- MAB phase Mo2AlB2: Meep, on r²SCAN+rVV10 contrast of the mask's dense lines 97.4 %, mask's difference in best focus between two pitches 5.3 nm